DFT results

[r2SCAN meta-GGA] AgBi2IrO6 (No. 146): density of states at the Fermi level with spin-orbit coupling = 0.14 per eV per atom
[r2SCAN meta-GGA] Hf6RuSb2 (No. 189): density of states at the Fermi level with spin-orbit coupling = 0.64 per eV per atom
[r2SCAN meta-GGA] Y2NiSb (No. 38): density of states at the Fermi level with spin-orbit coupling = 0.54 per eV per atom
[r²SCAN+rVV10] La8PtP3Te4 (R-3m): density of states at the Fermi level with spin-orbit coupling = 0.45 per eV per atom
[r2SCAN meta-GGA] HfIrGa2 (No. 63): density of states at the Fermi level with spin-orbit coupling = 0.34 per eV per atom
[r2SCAN meta-GGA] SrPt2GaGe (No. 129): density of states at the Fermi level with spin-orbit coupling = 0.54 per eV per atom
[r2SCAN meta-GGA] Pr7Pt3 (No. 186): density of states at the Fermi level with spin-orbit coupling = 1.10 per eV per atom
[r²SCAN+U] CaBiFe2O6 (No. 107): density of states at the Fermi level with spin-orbit coupling = 0.07 per eV per atom
[r2SCAN meta-GGA] Na3PaHf2Se6 (C2/m): density of states at the Fermi level with spin-orbit coupling = 0.38 per eV per atom
[r2SCAN meta-GGA] Ni4Sn3Sb9 (No. 8): density of states at the Fermi level with spin-orbit coupling = 0.32 per eV per atom
[r2SCAN meta-GGA] TiSnAs (No. 129): density of states at the Fermi level with spin-orbit coupling = 0.58 per eV per atom
[r2SCAN meta-GGA] MnFe2SnN (P4/mmm): density of states at the Fermi level with spin-orbit coupling = 0.43 per eV per atom